First-principles data

r²SCAN run on FeAl2B2 [#127] finished: Im ε_inter at ħω = 0.5 eV = 20, Im ε_inter at ħω = 0.75 eV = 16, Im ε_inter at ħω = 1 eV = 14, Im ε_inter at ħω = 1.25 eV = 17, Im ε_inter at ħω = 1.5 eV = 15, Im ε_inter at ħω = 2 eV = 14
PBEsol run on Au3InSb2 [#139] finished: enthalpy of formation = -0.09 eV per atom
r²SCAN run on K2Na2SiCN4 [#8] finished: conduction-band effective mass = 0.60 mₑ
r2SCAN+rVV10 run on ZnMoTeO6 [#18] finished: nearest-neighbour bond length d(Mo–O) = 1.71 Å, nearest-neighbour bond length d(Te–O) = 1.91 Å, nearest-neighbour bond length d(Zn–O) = 2.02 Å
r2SCAN+U run on SrCu2O3 [#141] finished: maximum atomic magnetic moment μ_max = 0.62 Bohr magnetons, volume magnetization μ0M = 0.00 T, energy of the lowest non-ferromagnetic order relative to the ferromagnetic state = -26 meV per magnetic atom
r²SCAN run on Sr12Cu6In [#204] finished: average QTAIM charge of Sr = 1.08 e, average QTAIM charge of Cu = -1.51 e, average QTAIM charge of In = -2.75 e
optB88-vdW run on SrCuSn [#194] finished: calculated bandgap = 0.00 eV
r2SCAN+rVV10 shifted to the HSE06 gap run on Cs2RbTlBi2 [#72] finished: calculated absorption onset relative to the band gap = 0.16 eV, direct optical absorption onset E_onset at 10 μm⁻¹ = 1.18 eV, α_dir(589 nm) = 20 per μm, ideal solar cell efficiency for a 0.5 μm thick absorber with direct absorption only = 16.7 %